Simulation summary

We ran r2SCAN+rVV10 on non-crystalline As0.28Sb0.36Se0.36 (remark: a learned potential made the glass) and found that its harmonic lattice specific heat CV at 500 K is 0.264 J/g·K and its harmonic lattice specific heat CV at 600 K is 0.265 J/g·K.

When a-Co0.64Fe0.26B0.1 is calculated with r2SCAN meta-GGA (remark: a learned potential made the glass; some cells are partly ordered), the harmonic lattice specific heat CV at 100 K is 0.235 J/g·K, the harmonic lattice specific heat CV at 150 K is 0.323 J/g·K, the harmonic lattice specific heat CV at 200 K is 0.371 J/g·K, the harmonic lattice specific heat CV at 250 K is 0.400 J/g·K, the harmonic lattice specific heat CV at room temperature is 0.417 J/g·K and the harmonic lattice specific heat CV at 400 K is 0.437 J/g·K.